KAl(BH₄)₄ [Fddd, #70] / DFT (r2SCAN) / stiffness matrix element C11: 20.1 GPa / stiffness matrix element C12: 7.1 GPa / stiffness matrix element C13: 8.2 GPa / stiffness matrix element C22: 11.5 GPa / stiffness matrix element C23: 9.3 GPa / stiffness matrix element C33: 11.6 GPa
Ca₂Mg₃Pt₂Sn [Cm, #8] / DFT (r2SCAN) / stiffness matrix element C11: 83.9 GPa / stiffness matrix element C12: 42.9 GPa / stiffness matrix element C13: 35.7 GPa / stiffness matrix element C22: 81.8 GPa / stiffness matrix element C23: 61.6 GPa / stiffness matrix element C33: 90.6 GPa
Ti4Ni2Ga5 [P2/m] / DFT (r2SCAN) / stiffness matrix element C11: 237 GPa / stiffness matrix element C12: 76.1 GPa / stiffness matrix element C13: 90.2 GPa / stiffness matrix element C22: 177 GPa / stiffness matrix element C23: 104 GPa / stiffness matrix element C33: 225 GPa
Ba2Cu2Zn3 [C2/m] / DFT (r2SCAN) / stiffness matrix element C44: 39.8 GPa / stiffness matrix element C55: 16.9 GPa / stiffness matrix element C66: 6.6 GPa / stiffness matrix element C15: -8.4 GPa / stiffness matrix element C25: 3.1 GPa / stiffness matrix element C35: 5.7 GPa
La₄ScIn₃ [I4/mmm, #139] / DFT (r2SCAN) / stiffness matrix element C11: 64.1 GPa / stiffness matrix element C12: 11.6 GPa / stiffness matrix element C13: 42.3 GPa / stiffness matrix element C33: 78.1 GPa / stiffness matrix element C44: 38.5 GPa / stiffness matrix element C66: 8.4 GPa
Hf₂RhAu₃ [P4mm, #99] / DFT (r2SCAN) / stiffness matrix element C11: 201 GPa / stiffness matrix element C12: 189 GPa / stiffness matrix element C13: 133 GPa / stiffness matrix element C33: 309 GPa / stiffness matrix element C44: 69.1 GPa / stiffness matrix element C66: 119 GPa
AgNb₃O₈ [Ibam, #72] / DFT (r2SCAN) / stiffness matrix element C11: 252 GPa / stiffness matrix element C12: 152 GPa / stiffness matrix element C13: 111 GPa / stiffness matrix element C22: 337 GPa / stiffness matrix element C23: 202 GPa / stiffness matrix element C33: 295 GPa
AgInSbS₄ [Imma, #74] / DFT (r2SCAN) / stiffness matrix element C44: 29.5 GPa / stiffness matrix element C55: 20.5 GPa / stiffness matrix element C66: 9.6 GPa
Ca₂In₅Sn [Pbam, #55] / DFT (r2SCAN) / stiffness matrix element C44: 23.9 GPa / stiffness matrix element C55: 23.8 GPa / stiffness matrix element C66: 17.7 GPa
InIrSe₃ [R3̄, #148] / r2SCAN+rVV10 / stiffness matrix element C11: 125 GPa / stiffness matrix element C12: 51.7 GPa / stiffness matrix element C13: 31.7 GPa / stiffness matrix element C33: 59.2 GPa / stiffness matrix element C44: 17.1 GPa / stiffness matrix element C14: -1.8 GPa
ZnAlON [Pca2₁, #29] / DFT (r2SCAN) / stiffness matrix element C44: 55.7 GPa / stiffness matrix element C55: 61.3 GPa / stiffness matrix element C66: 64.4 GPa
C₁₆H₈Cl₃Cu₂N₄S₄Se₄ [P1̄, #2] / r2SCAN+rVV10 / stiffness matrix element C11: 28.4 GPa / stiffness matrix element C12: 8.9 GPa / stiffness matrix element C13: 9.3 GPa / stiffness matrix element C22: 29.0 GPa / stiffness matrix element C23: 18.5 GPa / stiffness matrix element C33: 36.7 GPa
Sc₆CN₂S₃ [C2/m, #12] / DFT (r2SCAN) / stiffness matrix element C11: 277 GPa / stiffness matrix element C12: 77.5 GPa / stiffness matrix element C13: 76.2 GPa / stiffness matrix element C22: 279 GPa / stiffness matrix element C23: 76.7 GPa / stiffness matrix element C33: 266 GPa
Ca₂MgZn₂ [Immm, #71] / DFT (r2SCAN) / stiffness matrix element C44: 15.1 GPa / stiffness matrix element C55: 27.6 GPa / stiffness matrix element C66: 34.2 GPa
VCr₂Ga₂ [C2/m, #12] / DFT (r2SCAN) / stiffness matrix element C11: 242 GPa / stiffness matrix element C12: 83.7 GPa / stiffness matrix element C13: 38.1 GPa / stiffness matrix element C22: 157 GPa / stiffness matrix element C23: 66.3 GPa / stiffness matrix element C33: 177 GPa
La4SnSb2Te [I-4m2] / r2SCAN+rVV10 / stiffness matrix element C11: 137 GPa / stiffness matrix element C12: 14.7 GPa / stiffness matrix element C13: 14.6 GPa / stiffness matrix element C33: 140 GPa / stiffness matrix element C44: 19.8 GPa / stiffness matrix element C66: 18.0 GPa
Sr₃Au₂Al₄ [C2/m, #12] / DFT (r2SCAN) / stiffness matrix element C46: -7.4 GPa
C14H12CuN4O4 [P21/c] / r2SCAN+rVV10 / stiffness matrix element C46: 1.4 GPa
antiferroelectric PMW / DFT (r2SCAN) / stiffness matrix element C11: 171 GPa / stiffness matrix element C12: 84.0 GPa / stiffness matrix element C13: 30.9 GPa / stiffness matrix element C22: 202 GPa / stiffness matrix element C23: 73.9 GPa / stiffness matrix element C33: 161 GPa
La₄RuPd₂ [C2/m, #12] / DFT (r2SCAN) / stiffness matrix element C44: 11.3 GPa / stiffness matrix element C55: 20.7 GPa / stiffness matrix element C66: 25.0 GPa / stiffness matrix element C15: -5.1 GPa / stiffness matrix element C25: 2.6 GPa / stiffness matrix element C35: 2.5 GPa
La₃Ti₂TaO₁₁ [Pmc2₁, #26] / DFT (r2SCAN) / stiffness matrix element C44: 49.0 GPa / stiffness matrix element C55: 114 GPa / stiffness matrix element C66: 67.0 GPa
Co₅Si [C2/m, #12] / DFT (r2SCAN) / stiffness matrix element C46: 2.4 GPa
Y₆RhAl₂ [P6̄2m, #189] / DFT (r2SCAN) / stiffness matrix element C11: 85.7 GPa / stiffness matrix element C12: 36.4 GPa / stiffness matrix element C13: 47.7 GPa / stiffness matrix element C33: 83.4 GPa / stiffness matrix element C44: 33.7 GPa
Ca₅ScIn₆ [Immm, #71] / DFT (r2SCAN) / stiffness matrix element C11: 86.5 GPa / stiffness matrix element C12: 32.1 GPa / stiffness matrix element C13: 4.7 GPa / stiffness matrix element C22: 62.1 GPa / stiffness matrix element C23: 35.4 GPa / stiffness matrix element C33: 85.7 GPa
MgCdTe₂ [R3m, #160] / r2SCAN+rVV10 and r2SCAN / stiffness matrix element C11: 62.5 GPa / stiffness matrix element C12: 32.0 GPa / stiffness matrix element C13: 27.8 GPa / stiffness matrix element C33: 64.7 GPa / stiffness matrix element C44: 11.4 GPa / stiffness matrix element C14: -5.2 GPa
Bi₁₁Co₂O₂₀ [P1, #1] / r2SCAN+U / stiffness matrix element C45: -8.5 GPa / stiffness matrix element C46: -0.8 GPa / stiffness matrix element C56: 1.4 GPa
beryllium monoxide (BeO) [Pm3̄n, #223] / DFT (r2SCAN) / stiffness matrix element C11: 409 GPa / stiffness matrix element C12: 66.2 GPa / stiffness matrix element C44: 65.8 GPa
open-framework elemental silicon (Si24) [Cmcm, #63] / DFT (r2SCAN) / stiffness matrix element C44: 36.7 GPa / stiffness matrix element C55: 42.5 GPa / stiffness matrix element C66: 53.4 GPa
HfPd4Al5 [P4/mmm] / DFT (r2SCAN) / stiffness matrix element C11: 208 GPa / stiffness matrix element C12: 125 GPa / stiffness matrix element C13: 136 GPa / stiffness matrix element C33: 194 GPa / stiffness matrix element C44: 97.6 GPa / stiffness matrix element C66: 82.7 GPa
BaFe₃(PO₄)₃ [Imma, #74] / r2SCAN+U / stiffness matrix element C44: 42.8 GPa / stiffness matrix element C55: 50.6 GPa / stiffness matrix element C66: 56.4 GPa
Sc2ZrNi4Si4 [Immm] / DFT (r2SCAN) / stiffness matrix element C11: 284 GPa / stiffness matrix element C12: 102 GPa / stiffness matrix element C13: 92.6 GPa / stiffness matrix element C22: 310 GPa / stiffness matrix element C23: 75.5 GPa / stiffness matrix element C33: 315 GPa
PdAg₄Sn [C2/m, #12] / DFT (r2SCAN) / stiffness matrix element C11: 139 GPa / stiffness matrix element C12: 87.5 GPa / stiffness matrix element C13: 86.9 GPa / stiffness matrix element C22: 127 GPa / stiffness matrix element C23: 90.6 GPa / stiffness matrix element C33: 172 GPa